DFT results

| Compound | Space group | Method | Remark | Result |
|---|---|---|---|---|
| BaMgMnN2 | P4/nmm | r2SCAN | - | net moment 0.00 μB/formula unit |
| VZn3 | Fmmm | PBEsol+SOC | another spin order may be lower | total spin moment 2.19 μB per formula unit |
| Al2Ge3O9 | P321 | r2SCAN | - | magnetic moment 0.00 μB per formula unit |
| RhAl₃ | Cmcm, no. 63 | r2SCAN | - | total spin moment per formula unit 0.00 μB |
| GdBi₃ | P6₃/mmc, no. 194 | r2SCAN+rVV10 | - | total magnetization per formula unit 0.00 μ_B |
| Nb₂VO₇ | P2₁, no. 4 | r2SCAN+U+rVV10 | the magnetic order is undecided | net moment per formula unit 1.0 μB |
| Ti₅Mn₂In₃ | P4/mmm, no. 123 | r2SCAN | - | magnetic moment 0.00 μB/formula unit |
| Na2(NO2)(NO3) | P1 | PBEsol | - | net moment per formula unit 0.00 μB |
| Mn₃Pb | P4mm, no. 99 | WC | - | magnetic moment 0.00 μB per formula unit |
| Y₂Cu₆Zn₁₁ | R-3m, no. 166 | r2SCAN | - | magnetic moment 0.00 μB/formula unit |
| antimony trioxide | Pccn, no. 56 | r2SCAN+rVV10 | - | total spin moment 0.00 μB per formula unit |
| Nb2TiCrN4 | Imma | r2SCAN | another spin order may be lower | total spin moment 2.58 μB per formula unit |
| MgIn₁₀Se₈S₈ | R-3m, no. 166 | r2SCAN+rVV10 | - | total spin moment 0.00 μB/formula unit |
| HfTa₃C₄ | Pm-3m, no. 221 | LDA | - | magnetic moment per formula unit 0.00 μB |
| TaVH₄ | P4/mmm, no. 123 | r2SCAN | - | magnetic moment 1.12 μB per formula unit |
| Fe2B2O5 | P-1 | r2SCAN+U | - | magnetic moment 0.00 μB/formula unit |
| Ba₂MnSi₃ | Fmmm, no. 69 | r2SCAN+rVV10 | another spin order may be lower | magnetic moment 4.17 μB per formula unit |
| cubic potassium hexabromostannate | Fm-3m, no. 225 | r2SCAN+rVV10 | - | magnetic moment 0.00 μB per formula unit |
| SbSF | Pnma | rev-vdW-DF2 | - | magnetic moment 0.00 μB/formula unit |
| MnPdF₅ | C2/c, no. 15 | r2SCAN+U | - | net magnetic moment 0.00 μB per formula unit |
| sanguite (potassium copper trichloride) | P2₁/c, no. 14 | r2SCAN+U | - | magnetic moment 0.00 μB/formula unit |
| CaMo5O8 | P21/c | r2SCAN | - | total magnetic moment per formula unit 0.00 μB |
| Sr₂BiFeO₆ | P2₁/c, no. 14 | r2SCANh | - | magnetic moment 0.00 μB per formula unit |
| SbVSe₄ | P-6m2, no. 187 | r2SCAN+rVV10 | another spin order may be lower | magnetic moment 1.02 μB/formula unit |
| Rb₂Y₂NpSe₆ | C2/m, no. 12 | r2SCAN+rVV10 | - | magnetic moment 0.00 μB/formula unit |
| Hf₃VFe₄ | P4/mmm, no. 123 | PBEsol | - | net magnetic moment 0.98 μB/formula unit |
| CdMnSSe | R3m, no. 160 | LDA | not the ground state | magnetic moment 4.98 μB per formula unit |
| ErTi₂B₆ | P6/mmm, no. 191 | PBE | 4f moments left out | M_tot 0.00 μB per formula unit |
| SrEu₂Al₂Ge₄ | C2/m, no. 12 | r2SCAN | - | net magnetic moment 14.01 μB/formula unit |
| LaRh4P12 | Im-3 | r2SCAN | - | magnetic moment 0.00 μB per formula unit |
| Mn₃Cr₂Si₃O₁₂ | Ia-3d, no. 230 | r2SCAN+U | - | magnetic moment 21.0 μB/formula unit |
| actinium trihydride | Fm-3m, no. 225 | optB86b-vdW | - | M_tot 0.00 μB per formula unit |